Task: estimate the r2SCAN result for K2SiAs2 (space group Ibam).
Answer: unit cell volume 592.0 Å³ and number of formula units Z 4